{"compound": "Hg3ZnS4", "space_group": "P-43m", "system": "self-localized hole", "method": "r2SCAN+rVV10", "remark": "no self-trapped carrier was found", "trapping energy [eV]": 0.00}
{"compound": "Ba2Au4Zn3Bi", "space_group": "P-4m2", "method": "r2SCAN meta-GGA", "plasma frequency [eV]": 3.56, "rms Fermi velocity [×10⁵ m/s]": 5.04, "resistivity times mean free path [×10⁻¹⁶ Ω m²]": 22.3, "lowest plasma frequency [eV]": 2.44, "highest plasma frequency [eV]": 4.00, "resistivity times mean free path along best axis [×10⁻¹⁶ Ω m²]": 18.0}